Computed values

Calculations on CdSe (I4/m) with r2SCAN+rVV10 yield an E_above_hull of 133 meV per atom, a cohesive energy (E_coh) of 2.61 eV per atom and a crystal density of 4.71 g/cc. Measurements on CdSe (P63mc) find a cohesive energy of 484 kJ/mol, or 2.51 eV per atom (heats of formation). Measurements on CdSe (hexagonal, P63mc) find a density of 5.67 g/cm³. With r2SCAN with the gap of HSE06, with independent particles, we obtain for Zn4SeS3 (R3m) a n_max at 532 nm of 2.48. Calculations on the (0001) surface of La2ZnSnO6 (R-3) (ending in half a plane of Zn over LaO3) with r2SCAN yield a surface energy of 1.04 J/m2. Calculations on Rb2AgBr3 (Pnma) with r2SCAN+rVV10 yield an E_above_hull of 0.0 meV per atom, a cohesive energy (E_coh) of 3.03 eV per atom and a crystal density of 4.24 g/cc. With SevenNet-0 (machine-learned potential), we obtain for La3CuTiS7 (P63) a lowest zone-centre optic mode frequency (negative when imaginary) of 45.35 1/cm. Calculations on the (010) surface of LaCO (C2/m) (ending in LaCO over LaCO) with r2SCAN yield a perpendicular relaxation of the outermost oxygen atoms away from the slab's central plane of -0.15 Å, a perpendicular relaxation of the outermost lanthanum atoms away from the slab's central plane of -0.16 Å and a perpendicular relaxation of the outermost carbon atoms away from the slab's central plane of 0.04 Å. Calculations on C6H8N2O2 (P21/c) with r2SCAN+rVV10 yield a single-crystal elastic constant C11 of 19.7 GPa, a single-crystal elastic constant C12 of 6.9 GPa, a single-crystal elastic constant C13 of 17.0 GPa, a single-crystal elastic constant C22 of 46.4 GPa, a single-crystal elastic constant C23 of 9.2 GPa and a single-crystal elastic constant C33 of 27.3 GPa. Calculations on Pb6Bi2Po2S7 (R-3m) with r2SCAN+rVV10 yield a volume per atom of 28.2 Å³/atom. With HSE06, we obtain for S on Si's site next to interstitial Ni in diamond cubic Si (Fd-3m) a total magnetisation (charge state +2) of 0 Bohr magnetons, a total magnetisation (charge state +1) of 1 Bohr magnetons and a total magnetisation (charge state 0) of 0 Bohr magnetons. With PBEsol0, we obtain for Ba4N2FBr (R-3m) a volume per atom of 25.0 Å³/atom. With rVV10, we obtain for TaO2At (Cmcm) a lowest zone-centre optic mode frequency (negative when imaginary) of 36.34 1/cm. Calculations on BiIBr4 (C2/c) with r2SCAN + spin-orbit coupling yield a spin splitting ΔEVB of 0.00 meV, a spin-splitting coefficient αVB of 0.00 eV Å, a spin splitting of the conduction band of 0.00 meV and a spin-splitting strength α in the conduction band of 0.00 eV Å. With r2SCAN, we obtain for Fe3Rh12Pt (P4/mmm) an average Bader volume per Fe atom of 9.9 Å³, an average Bader volume per Rh atom of 14.4 Å³ and an average Bader volume per Pt atom of 15.7 Å³. With r2SCAN+D3(BJ), we obtain for HfZrVTe6 (Cm) (spins ferromagnetic) a DOS within ~0.4 eV of EF of 0.429 states/eV per atom, a spin polarisation near the Fermi level of 50.73 % and a max. atomic spin moment ms of 1.943 Bohr magnetons. With r2SCAN, we obtain for the 237Np Mössbauer spectrum of CaCoNpO6 (P-31c) a Np isomer shift δ (vs. NpAl2) of -81 mm/s. Calculations on Sc2Hf4C3S3 (C2/c) with r2SCAN yield a dNN(Hf–C) of 2.28 Å, a dNN(Sc–C) of 2.33 Å and a dNN(Sc–S) of 2.62 Å. Calculations on La6InBi2Te3 (C2/m) with r2SCAN+rVV10 yield a tellurium 5s density of states at the Fermi energy per eV per tellurium atom of 0.003 and a tellurium 5p density of states at the Fermi energy per eV per tellurium atom of 0.053. Calculations on ilmenite-type CaSnO3 with TM yield a ΔEf of -2.42 eV per atom. With PBEsol, we obtain for NaMg4Sb3 (R-3m) (remark: doubtful) a relative permittivity εr (electronic contribution, averaged over directions) of 10.93, an orientation-averaged phonon thermal conductivity at 300 K of 1.704 W/(m K), an in-plane (⊥ c) lattice thermal conductivity at 300 K of 2.103 W/(m K), a c-axis κ_lat at 300 K of 0.905 W/(m K), a mean phonon thermal conductivity κph at 300 K, excluding phonon-isotope scattering of 1.714 W/(m K) and a directionally averaged long-wavelength refractive index of 3.306. With r2SCAN+rVV10 with HSE06 band edges, we obtain for O on Sb's site in BaMg2Sb2 (P-3m1) a transition level ε(+/0) measured from the VBM of 0.85 eV, a transition level ε(+/0) measured down from the CBM of 0.51 eV, a transition level ε(0/−) measured from the VBM of 1.32 eV and a transition level ε(0/−) measured down from the CBM of 0.04 eV. With r2SCAN, we obtain for Na4NpO5 (I4/m) (at 600 K) a phonon frequency below which 50% of the heat is carried for a grain size of 100 nm of 71 1/cm and a phonon frequency below which 90% of the heat is carried for a grain size of 100 nm of 482 1/cm. Calculations on mobile holes (h⁺) in CaMoO4 (C2/m) with r2SCAN + spin-orbit coupling (remark: The holes are so heavy that they may hop rather than move in bands, which the calculation assumes) yield a highest power factor normalised by the relaxation time at 300 K of 3.0 ×10¹⁰ W/(m K² s), a highest power factor normalised by the relaxation time at 600 K of 5.6 ×10¹⁰ W/(m K² s) and a highest power factor normalised by the relaxation time at 900 K of 6.4 ×10¹⁰ W/(m K² s). Calculations on calcium-ferrite-type CaGa2O4 (Pnma) with r2SCAN yield a hole mass parallel to the c-axis of 2.6 m_0, a hole mass along the b-axis of 5.2 m_0 and a hole effective mass along [100] of 12 m_0. With r2SCAN, we obtain for a dilute Sc solute in fluorite-type CoSi2 (Fm-3m) (remark: it replaces Si) a solution energy at the solubility limit of 2.15 eV and a volume change of 10.0 Å³ per solute atom. Calculations on holes in SrGaGeH (P3m1) with HSE06 + spin-orbit coupling yield a Seebeck coefficient α for a doping density of 1e+18/cm³ at 300 K of 369 μV K⁻¹, a Seebeck coefficient α for a doping density of 1e+19/cm³ at 300 K of 198 μV K⁻¹, a Seebeck coefficient α for a doping density of 1e+20/cm³ at 300 K of 79 μV K⁻¹ and a Seebeck coefficient α for a doping density of 1e+21/cm³ at 300 K of 31 μV K⁻¹. With r2SCAN, we obtain for Cd2Mg5ZnTe8 (Amm2) an average electron effective mass of 0.17 m_0. With r2SCAN, we obtain for Eu2MgSi2O7 (P-421m) (at 300 K) a phonon thermal conductivity of 2.1 W/(m K), a phonon thermal conductivity of the isotopically pure crystal of 2.1 W/(m K), a phonon thermal conductivity κph in grains of size 100 nm of 1.6 W/(m K), a lattice thermal diffusivity αL of 0.97 mm²/s, a volumetric specific heat at constant volume of 2.13 MJ/(m³ K) and a heat-capacity-weighted mean anharmonic linewidth relative to frequency (%) of 3.6. With r2SCAN+rVV10, we obtain for Cs2TaI5Cl (I4mm) an average electron effective mass of 1.40 m_0. Calculations on Cd2V2O7 (C2/m) with HSE06 yield a calculated lowest direct band-gap energy E_dir of 4.171 eV. With r2SCAN, we obtain for TiNbSb (Pnma) an interband ε2 at 0.5 eV of 65, an interband ε2 at 0.75 eV of 44, an interband ε2 at 1 eV of 36, an interband ε2 at 1.25 eV of 31, an interband ε2 at 1.5 eV of 27 and an interband ε2 at 2 eV of 22. With r2SCAN+rVV10, we obtain for NaAgSnCl6 (P-31c) an E_above_hull of 15 meV per atom, a cohesive energy (E_coh) of 3.05 eV per atom, a crystal density of 3.49 g/cc and an energy of formation including the spin-orbit interaction of -1.305 eV per atom. With r2SCAN, we obtain for Ti4MoGa3 (I4/mmm) an interband ε2 at 3 eV of 25 and an interband ε2 at 5 eV of 11.